Simulation summary

Calculations on a small electron polaron in CaN$_6$ in No. 70 with DFT (r2SCAN) yield a stabilisation energy of the self-trapped state of 0.86 eV, an energy level below the conduction band minimum of 3.01 eV and a distortion energy E$_{dist}$ of 2.15 eV.